Computed values

PET-OMAD-S (machine-learned potential) run on orthorhombic As₂In₃P (space group Imm2) finished: softest optical mode frequency at q = 0 (negative if unstable) = 52.46 cm⁻¹, average linear thermal expansion coefficient at 300 K = 5.324 ×10⁻⁶ K⁻¹, Grüneisen constant γ at 300 K = 0.637, Cp (300 K) = 140.94 J/(mol K), S at 298.15 K = 221.46 J/(mol K)
DFT-r2SCAN run on trigonal Cu₂Zn₇ (space group P-31m) finished: formation energy relative to the convex hull = 59 meV atom⁻¹, E_coh per atom = 2.03 eV atom⁻¹, DOS(EF) = 0.24 per eV per atom, unrenormalized Sommerfeld coefficient γ0 = 5.04 mJ/(mol K²), calculated density = 8.13 g/cm3